Calculated properties

## manganese iron germanide Mn2FeGe (space group #123)
r²SCAN results
compression modulus: 108 GPa

## Zr-Mo compound ZrMo5 (space group #12)
r²SCAN results
C46: 3.8 GPa

## Sr2SiSb4 (space group I-42d)
r²SCAN results
mass per unit volume: 4.84 g cm⁻³
energy relative to competing phases: 133 meV atom⁻¹
energy of cohesion: 3.19 eV/atom

## potassium beryllium zirconium chloride K8BeZr6Cl20 (space group #225)
r²SCAN+rVV10 results
(Vxx − Vyy)/Vzz at the Zr site: 0.00
Zr quadrupolar coupling constant CQ (absolute value): 58.4 MHz
highest-frequency Zr NQR line: 17.5 MHz

## La-Ni-In-Sn compound La2Ni4InSn3 (space group #115)
r²SCAN results
plasma frequency ωp: 4.01 eV
vF,rms: 4.16 ×10⁵ m/s
λ × ρ0: 14.0 ×10⁻¹⁶ Ω m²
lowest plasma frequency ωp: 3.18 eV
largest principal plasma frequency: 4.36 eV
ρλ product along the best axis: 11.6 ×10⁻¹⁶ Ω m²

## Na3MoO3N (space group #31)
r²SCAN results
remark: signs depend on the cell's orientation
piezoelectric stress coefficient e15: 0.16 C/m2
piezoelectric stress coefficient e24: 0.19 C/m2
piezoelectric stress coefficient e31: 0.29 C/m2
piezoelectric stress coefficient e32: 0.23 C/m2
piezoelectric stress coefficient e33: -0.71 C/m2

## rock-salt CaS (space group Fm-3m), self-trapped electron
r²SCAN results
remark: no self-trapped carrier was found
trapping energy E_trap: 0.00 eV

## Ba4Zn2As3P (space group #8)
GGA-PBEsol results
formation energy per atom: -0.96 eV/atom

## CS2 (space group #136)
LDA results
remark: doubtful
orientationally averaged effective hole mass (harmonic average): 0.892 m_0

## barium calcium aluminum arsenide Ba2CaAl2As4 (space group #12), 300 K
r²SCAN+rVV10 results
median vg of heat-carrying phonons along the κ_max direction: 1.5 km/s
median lifetime of heat-carrying phonons along the direction of highest thermal conductivity: 8.8 ps

## Mn-Fe-Ga compound MnFeGa (space group #107)
r²SCAN results
volume per atom: 13.3 Å³/atom

## CaZr2Pt2 (space group I4/mmm)
r²SCAN results
optical reflectivity R at 450 nm: 44 %
optical reflectivity R at 550 nm: 44 %
optical reflectivity R at 633 nm: 40 %
optical reflectivity R at 650 nm: 42 %